r²SCAN gives NaBiSn2S4 in Fmm2 an absorption cross section per particle volume (C_abs/V) for a small sphere immersed in water, 400 to 700 nm of 9.3 μm²/μm³ and an absorption cross section per particle volume (C_abs/V) for a small sphere immersed in water, 700 to 1350 nm of 2.5 μm²/μm³.
r²SCAN gives SrCu₃ in No. 166 a shear modulus G of 27.8 GPa, an elastic modulus of 72.6 GPa, a lateral contraction ratio ν of 0.31, a theoretical density of 5.85 g/cm3, a K of 59.9 GPa and a universal anisotropy index (5G_V/GR + KV/KR − 6) of 2.5.
r2SCAN+U gives ilmenite-type NiMnO₃ in No. 148 a directionally averaged linear thermal expansion coefficient αL at 100 K of 2.1 ppm/K, a directionally averaged linear thermal expansion coefficient αL at 200 K of 5.1 ppm/K, a directionally averaged linear thermal expansion coefficient αL at 300 K of 7.0 ppm/K, a directionally averaged linear thermal expansion coefficient αL at 400 K of 8.0 ppm/K, a directionally averaged linear thermal expansion coefficient αL at 500 K of 8.5 ppm/K and a directionally averaged linear thermal expansion coefficient αL at 700 K of 9.1 ppm/K.
r²SCAN predicts that ordered Hf₀.₆Zr₀.₄ in No. 63 has a density of states at the Fermi energy of 0.68 per eV per atom.
LAK predicts that Hf₂Pd₃Ag in No. 99 has a calculated band-gap energy of 0.00 eV.
r2SCAN+rVV10 with HSE06 band edges gives a vertical PtTeS/Mo₀.₇₅W₀.₂₅Se₂ heterostructure of monolayers (remark: this method failed a lab check: barrier for holes) a hole barrier from the bottom layer into the top layer of 0.812 eV.
HSE gives the point defect Cd_Ga in Y₄PdAg₂Ga in No. 166 (1 in 4) an energy of substitution of 0.61 eV.
r²SCAN predicts that the BiGaTeO₆(0001) surface in No. 163 has a surface ionization potential of 5.48 eV.
r2SCAN+rVV10 predicts that C10H4ClNO2S2 in Pnma has a C 2p PDOS per atom integrated over occupied states of 2.6, a C 2p-band center vs. VBM (occupied states) of -4.94 eV, a H 1s PDOS per atom integrated over occupied states of 0.7, a H 1s-band center vs. VBM (occupied states) of -5.25 eV, an O 2p PDOS per atom integrated over occupied states of 4.5 and an O 2p-band center vs. VBM (occupied states) of -3.59 eV.
r2SCAN+U predicts that NiSnF4 in P-1 has a hydrostatic pressure coefficient of the energy gap of -75.9 meV/GPa, a calculated volume deformation potential of the band gap aV of 2.74 eV, a calculated V(∂Eg^dir/∂V) of 3.39 eV, a slope of ln(magnetic moment) vs. ln(volume) of 0.01 and a K of 36.1 GPa.
r²SCAN gives LaYW2C3 in Cm a La 5d PDOS at EF (states/eV/La atom) of 0.27, a La 4f PDOS at EF (states/eV/La atom) of 0.053, an Y 4d PDOS at EF (states/eV/Y atom) of 0.24, a W 5d PDOS at EF (states/eV/W atom) of 0.37 and a C 2p PDOS at EF (states/eV/C atom) of 0.081.
r²SCAN gives La₂PdSi₂ in No. 12 a real part of the dielectric constant at a wavelength of 633 nm of 4.3 and an imaginary part of the dielectric constant at a wavelength of 633 nm of 17.
r2SCAN+rVV10 predicts that K₂Cd₃Br₈ in No. 12 has a me* along b of 0.35 m_0, an effective mass of electrons at an angle of 8° to the crystallographic c axis of 0.40 m_0 and an effective mass of conduction electrons along a direction inclined 8° to the reciprocal lattice vector a* of 0.42 m_0.
r²SCAN gives NbNiRh in Amm2 a reflectance trough wavelength of 690 nm and a reflectivity at the bottom of the spectral dip of 56 %.
r²SCAN predicts that SrCa14La in P4/mmm has a slope of ln(magnetic moment) vs. ln(volume) of 0.88 and a K of 17.6 GPa.
r2SCAN+rVV10 gives CsTmSiS₄ in No. 19 (at 600 K) a phonon frequency at which cumulative κ_lat reaches 50% of the total of 42 cm^-1 and a phonon frequency at which cumulative κ_lat reaches 90% of the total of 151 cm^-1.